{"formula": "Na2RuNbO6", "sg": "P2_1/c, No. 14", "xc": "r2SCAN", "density [g/cm³]": 4.95, "energy above competing phases [meV/atom]": 10, "cohesive energy [eV/atom]": 5.26}
{"formula": "Li2NiN", "sg": "P6/mmm, No. 191", "xc": "r2SCAN", "formation energy [eV/atom]": -0.4}
{"formula": "ordered Ga0.5Al0.5N", "sg": "R-3m, No. 166", "xc": "PET-OMat-S (machine-learned potential)", "volume [Å³/atom]": 9}
{"formula": "YScGaN3", "sg": "P3m1, No. 156", "xc": "PBEsol", "bulk modulus [GPa]": 196}
{"formula": "SrNi4Si4", "sg": "I4/m, No. 87", "xc": "r2SCAN", "volume [Å³/atom]": 15}
{"formula": "Li4Mg2Ru2O9", "sg": "C2/m, No. 12", "xc": "r2SCAN", "formation energy [eV/atom]": -2.0}
{"formula": "Co2TiO4", "sg": "Fd-3m, No. 227", "xc": "r²SCAN+U+rVV10", "density [g/cm³]": 5.10, "measured": "Co2TiO4 (cubic, Fd-3m): density 5.1 g/cm³ (298 K)"}
{"formula": "V2B3", "sg": "Cmcm, No. 63", "case": "compare: mixture", "xc": "RPBE against the same mixture", "energy in RPBE above the mixture of its competing phases [meV per atom]": -3}
{"formula": "PtAuCu6", "sg": "Fm-3m", "xc": "PBE", "formation energy [eV/atom]": -0.1}
{"formula": "In2GaN3", "sg": "I4/mmm, No. 139", "xc": "r2SCAN", "mean electron effective mass [m_e]": 0.10}
{"formula": "rocksalt PbTe", "sg": "Fm-3m, No. 225", "xc": "PBEsol", "shear modulus (Hill average) [GPa]": 27.25, "Young's modulus (Hill average) [GPa]": 67.98, "elastic constant C11 [GPa]": 125.6, "elastic constant C12 [GPa]": 4.54, "elastic constant C44 [GPa]": 14.91, "highest zone-centre vibration of the computed cell [cm⁻¹]": 80.57, "measured": "shear modulus 22 GPa (cubic, polycrystal, 293 K), Young's modulus 54.1 GPa (300 K, from measured sound speeds, ultrasonic pulse-echo), C11 107.2 GPa (altaite, 298 K), C12 7.64 GPa (single crystal, 303.2 K), C44 13 GPa (302 K, ultrasonic pulse-echo)"}
{"formula": "rocksalt SrO", "sg": "Fm-3m, No. 225", "xc": "LDA", "hole mass (harmonic mean over directions) [m_e]": 0.785}
{"formula": "SbAsOS2", "sg": "P2_1/c, No. 14", "xc": "r2SCAN", "net magnetic moment [μB/atom]": 0.0}
{"formula": "1T-SnSe2", "xc": "HSE06", "calculated least direct gap [eV]": 1.85, "measured": "smallest direct gap 1.62 eV (CdI2 type, single crystal, 300 K, forbidden direct transitions, optical absorption edge)"}
{"formula": "Li3CrV2O6", "sg": "C2/m, No. 12", "xc": "r²SCAN+U", "net magnetic moment [μB/atom]": 0.0}
{"formula": "AlB2", "sg": "P6/mmm", "xc": "SCAN", "calculated band gap [eV]": 0.0}
{"formula": "SrInGaP2", "sg": "P6_3mc, No. 186", "xc": "r2SCAN", "density-of-states mass of the electrons [mₑ]": 0.16, "electron mass in the lightest direction [mₑ]": 0.16, "electron mass in the heaviest direction [mₑ]": 0.18, "electrons' distance to the next band at their edge [eV]": 0.36, "density-of-states mass of the holes [mₑ]": 0.29, "hole mass in the lightest direction [mₑ]": 0.08}
{"formula": "SnZnSe2", "sg": "R3m", "case": "sheet, 3 layers", "xc": "r²SCAN+D3(BJ)", "cleavage energy [J/m2]": 0.4}
{"formula": "Al2BP3", "sg": "P3m1, No. 156", "case": "(0001) in-plane biaxial strain of -0.8%", "xc": "PBEsol", "lowest optical phonon at the zone centre (negative if imaginary) [cm⁻¹]": 87.37, "mean lattice thermal conductivity at 300 K [W/(m K)]": 33.31, "lattice thermal conductivity across the c axis at 300 K [W/(m K)]": 33.80, "lattice thermal conductivity along the c axis at 300 K [W/(m K)]": 32.32, "mean lattice thermal conductivity at 300 K with a single isotope of each element [W/(m K)]": 33.47}
{"formula": "MgZn2O3", "sg": "I4/mmm, No. 139", "case": "uniaxially strained by -1.5% along [001]", "xc": "MS2", "energy relative to the unstrained cell [meV/atom]": 1.171, "uniaxial stress, positive in tension [GPa]": -2.905}
{"formula": "TiCrI6", "sg": "R3, No. 146", "case": "2D sheet, 1 monolayer", "xc": "PBE+D3(BJ)", "cleavage energy [J/m2]": 0.3}
{"formula": "w-AlN", "case": "neutral aluminum-site vacancy, 36-atom supercell at +1% (0001) epitaxial strain", "xc": "AM05", "calculated widest gap near the Fermi level [eV]": 3.329, "calculated gap between filled and empty levels [eV]": 0.240, "measured": "undoped AlN (wurtzite, P63mc): band gap 6.2 eV (300 K, direct)"}
{"formula": "Ir2Pd", "sg": "I4/mmm, No. 139", "xc": "PET-OMAD-S (machine-learned potential)", "formation energy [eV/atom]": 0.1}
{"formula": "KO3Br", "sg": "R3m, No. 160", "case": "(0001) in-plane biaxial strain of +2.4%", "xc": "HSE06@PBE", "calculated smallest direct gap [eV]": 5.139}